Ba<sub>3</sub>InZr<sub>2</sub>O<sub>9</sub> [P-3m1] | r2SCAN meta-GGA | volume magnetization μ<sub>0M</sub> 0.052 T | Fermi-level spin polarization -93 %
V<sub>2</sub>CrRh [P4/mmm] | r2SCAN meta-GGA | volume magnetization μ<sub>0M</sub> 0.23 T | Fermi-level spin polarization 79 %
Rb2NaCrF6 [Fm-3m] | r²SCAN+U | volume magnetization μ<sub>0M</sub> 0.24 T
Ba<sub>4</sub>SrSn<sub>3</sub>O<sub>12</sub> [Im-3m] | r2SCAN meta-GGA | volume magnetization μ<sub>0M</sub> 0.075 T | Fermi-level spin polarization -100 %
YV<sub>6</sub>Sn<sub>4</sub>Ge<sub>2</sub> [P6/mmm] | r2SCAN meta-GGA | volume magnetization μ<sub>0M</sub> 0.055 T | Fermi-level spin polarization -20 %
La<sub>2</sub>Mn<sub>2</sub>Fe<sub>15</sub> [R-3m] | r2SCAN meta-GGA | volume magnetization μ<sub>0M</sub> 1.89 T | Fermi-level spin polarization -58 %
CrNi<sub>12</sub>Cu<sub>3</sub> [P4/mmm] | r2SCAN meta-GGA | volume magnetization μ<sub>0M</sub> 0.41 T | Fermi-level spin polarization -52 %
NiIr2F9 [P321] | r²SCAN+U | volume magnetization μ<sub>0M</sub> 0.076 T | Fermi-level spin polarization 100 %
Y<sub>5</sub>Bi<sub>2</sub> [C2/c] | r²SCAN+rVV10 | volume magnetization μ<sub>0M</sub> 0.15 T | Fermi-level spin polarization 33 %
Ag<sub>4</sub>Cu<sub>2</sub>F<sub>9</sub> [C2/c] | r2SCAN meta-GGA | volume magnetization μ<sub>0M</sub> 0.17 T | Fermi-level spin polarization -100 %
Co<sub>3</sub>Sn<sub>2</sub>S<sub>2</sub> [R-3m] | r2SCAN meta-GGA | volume magnetization μ<sub>0M</sub> 0.11 T | Fermi-level spin polarization 100 % [experiment: saturation moment per atom = 0.13 μB (shandite)]
HfZr<sub>2</sub>Sb<sub>3</sub> [Cmcm] | r2SCAN meta-GGA | volume magnetization μ<sub>0M</sub> 0.015 T | Fermi-level spin polarization -16 %
K2PtCl6-type Rb2RuCl6 | r²SCAN+rVV10 | volume magnetization μ<sub>0M</sub> 0.099 T
Cs2VO(P2O7) [Pnma] | r²SCAN+U | volume magnetization μ<sub>0M</sub> 0.050 T
La<sub>8</sub>Bi<sub>5</sub>Sb [I-4] | r²SCAN+rVV10 | volume magnetization μ<sub>0M</sub> 0.12 T | Fermi-level spin polarization -18 %
Cs2VI5Cl [Cm] | r²SCAN+U+rVV10 | volume magnetization μ<sub>0M</sub> 0.033 T | Fermi-level spin polarization 74 %